DFT results

[DFT (PBEsol)] Y2CoNi4Si3 (P-4m2, tetragonal), pressurized to 4 GPa: N(E) within ~0.2 eV of EF = 0.825 states/eV per atom, near-EF spin polarization = -20.37 %, highest spin magnetic moment among all atomic sites = 1.430 μ_B, magnetocrystalline anisotropy energy (MAE, easy axis positive) = -0.040 meV/atom, magnetocrystalline anisotropy energy density (positive for an easy axis) = -0.455 MJ/m³, orbital magnetic moment of the most magnetic element = 0.098 μ_B
[MACE-MPA-0 (machine-learned potential)] PbHg4Te5 (Imm2, orthorhombic): lowest q = 0 optical phonon frequency ν_opt (minus sign if imaginary) = 18.54 cm⁻¹
[DFT (r2SCAN)] LaY5Se6 (C2/m, monoclinic): N(EF) = 0.53 per eV per atom
[r2SCAN+U] V(OH)F (P2_12_12_1, orthorhombic): mean-field critical temperature = 173 K, Curie–Weiss temperature = -136 K
[r2SCAN+rVV10] Ir(111) [Fm-3m]/LiH(100) [Fm-3m] interface: shortest distance across the interface = 1.67 angstrom, interface dipole Δ = 3.95 eV
[DFT (r2SCAN)] NaBa4Re3O12 (Im-3m): nearest-neighbour bond length d(Re–O) = 1.86 angstrom, nearest-neighbour bond length d(Na–O) = 2.21 angstrom, nearest-neighbour bond length d(Ba–O) = 2.88 angstrom
[DFT (PBEsol)] Ca2CdTeO6 (R3, rhombohedral): second-order elastic constant C33 = 128.7 GPa, second-order elastic constant C44 = 39.45 GPa, Poisson's ratio (Voigt–Reuss–Hill average) = 0.334, longitudinal sound speed in the polycrystalline material = 5.708 km s⁻¹, polycrystalline transverse sound velocity = 2.849 km s⁻¹, ΘD (elastic) = 403.1 K
[DFT (r2SCAN)] beta-CuGaO2: mean vibrational wavenumber of the Cu sublattice = 108 cm⁻¹, mean vibrational wavenumber of the Ga sublattice = 237 cm⁻¹, mean vibrational wavenumber of the O sublattice = 445 cm⁻¹
[r2SCAN+rVV10] CsRb2Sb2Br9 (P-3m1, trigonal): cesium 5p occupation number per atom = 6.0, occupied Cs 5p band center relative to the valence band maximum = -7.92 eV, rubidium 4p occupation number per atom = 6.0, occupied Rb 4p band center relative to the valence band maximum = -10.77 eV, antimony 5s occupation number per atom = 1.9, occupied Sb 5s band center relative to the valence band maximum = -8.04 eV
[DFT (r2SCAN)] HfOS (P4/nmm): energy separation between the two highest valence bands = 0.00 eV
[r2SCAN with HSE06 band edges] CaMgGe (Pnma, orthorhombic), calcium-site lithium (Li_Ca), at the defect's most favorable μ limit: formation energy (EF = Eg/2) = 0.05 eV
[r2SCAN+rVV10 with HSE06 band edges] Ca5MgTe6 (C2/m, monoclinic), magnesium self-interstitial (Mg_i), at the defect's most favorable μ limit (remark: further charges may be stable): formation energy (EF = Eg/2) = 1.23 eV
[DFT (PBEsol)] Eu3Sb4S9 (Pnma, orthorhombic): spin magnetic moment μS on the europium atom = 6.69 μ_B
[r2SCAN+rVV10] stannite Cu2ZnGeS4 (I-42m, tetragonal), germanium-site iron (Fe_Ge), 1 of 4 replaced: net spin magnetization integrated over the cell = 4.011 μ_B, highest spin magnetic moment among all atomic sites = 3.544 μ_B
[DFT (r2SCAN)] YMg4Pd2 (P4_2/mnm, tetragonal): ε2^inter(3 eV) = 6.2, ε2^inter(5 eV) = 3.5
[r2SCAN+rVV10] K3SbI6 (P2_1/c, monoclinic): ΔEf = -1.15 eV atom⁻¹
[r2SCAN+rVV10 with HSE06 band edges] ThCu2P2(0001) [P-3m1] with a TiS3(001) [P2_1/m] overlayer: valence band step from the substrate to the film = -0.72 eV, conduction band step from the substrate to the film = 0.02 eV
[r2SCAN+U] Na4Sc3VO8 (R-3m, rhombohedral): me* = 6.10 m_e
[r2SCAN+rVV10 with HSE06 band edges] P63mc AlN(11-20) on Ia-3 Lu2O3(100): valence band step from the substrate to the film = 0.42 eV, conduction band step from the substrate to the film = 0.35 eV
[DFT (r2SCAN)] monocarboaluminate (Ca4Al2(CO3)(OH)12·5H2O): NLO coefficient d_powder = 0.26 pm/V, max. d_SHG (all polarizations parallel) = 0.52 pm/V, Miller coefficient = 0.076 pm/V
[r2SCAN+rVV10] P63/mcm Sc5Ge3(10-10) on Cmcm ScGe(010): ideal work of separation (W_sep) = 2.12 J/m², shortest distance across the interface = 2.75 angstrom, contact potential difference Φ(film) − Φ(substrate) = 0.316 eV
[PET-MAD-S 1.6+D3(BJ) (machine-learned potential)] Be2Zn3CdSeS3Te2 (P1, triclinic): ΔEf = -0.80 eV atom⁻¹
[DFT (LDA)] YCo4Ga8 (I4/mmm, tetragonal), neutral gallium-site vacancy (V_Ga) (14-fold site), 26-atom cell, chemical potentials of the pure elements (remark: doubtful: it includes the strain energy of another functional's geometry): E_f = 1.34 eV
[r2SCAN+rVV10 shifted to the HSE06 gap] CsIn7S9 (Pmmn, orthorhombic): calculated optical absorption onset relative to Eg = 0.19 eV, E_onset (direct absorption, α = 10/μm) = 3.45 eV, direct-transition absorption coefficient α(589 nm) = 0.00 per μm, ideal solar cell efficiency η (thickness L = 0.5 μm, direct absorption) = 8.6 %
[HSEsol] Mg2Zn2STe3 (Pmm2, orthorhombic), uniaxially strained by +3% along [100]: calculated band gap = 2.00 eV
[r2SCAN+U shifted to the HSE06 gap] NiGa2O4 (R3m, rhombohedral): E_onset (direct absorption, α = 1/μm) = 3.68 eV, calculated optical absorption onset relative to Eg = 0.84 eV, E_onset (direct absorption, α = 10/μm) = 4.72 eV, direct-transition absorption coefficient α(589 nm) = 0.00 per μm, ideal solar cell efficiency η (thickness L = 0.5 μm, direct absorption) = 2.2 %
[r2SCAN shifted to the HSE06 gap] MgBeSn2P4 (I-4, tetragonal): calculated optical absorption onset relative to Eg = 0.13 eV, E_onset (direct absorption, α = 10/μm) = 2.77 eV, direct-transition absorption coefficient α(589 nm) = 2.2 per μm, ideal solar cell efficiency η (thickness L = 0.5 μm, direct absorption) = 20.9 %
[r2SCAN+rVV10] C13H13BrO4S (P-1, triclinic): nearest-neighbour bond length d(C–H) = 1.08 angstrom, nearest-neighbour bond length d(C–O) = 1.21 angstrom, dNN(C–C) = 1.36 angstrom, nearest-neighbour bond length d(O–S) = 1.51 angstrom, nearest-neighbour bond length d(C–Br) = 1.91 angstrom
[DFT (r2SCAN)] K2HgSi4O10 (P-1, triclinic): nearest-neighbour bond length d(Si–O) = 1.57 angstrom, nearest-neighbour bond length d(Hg–O) = 2.11 angstrom, nearest-neighbour bond length d(K–O) = 2.62 angstrom
[r2SCAN+rVV10 with HSE06 band edges] Mg3Te2Se (Cc, monoclinic), tellurium-site iodine (I_Te), Wyckoff position 4a (0.39, 0.25, 0.64): (+/0) thermodynamic transition level above the valence band edge = 3.15 eV, (+/0) thermodynamic transition level below the conduction band edge = 0.05 eV
[DFT (r2SCAN)] Hf2NbC2 (R-3m, rhombohedral): N(E) within ~0.2 eV of EF = 0.673 states/eV per atom, direction-averaged Drude plasma frequency = 3.840 eV, intraband plasma energy for polarisation parallel to the basal plane = 3.783 eV, Drude plasma energy ħω_p along the c axis = 3.953 eV, orientation-averaged ρλ product = 11.48 10⁻¹⁶ Ω m², bulk resistivity × MFP, basal plane = 10.78 10⁻¹⁶ Ω m²
[DFT (PBEsol)] Rb2ScInI4Br2 (P-1): atomic volume = 40.1 Å^3/atom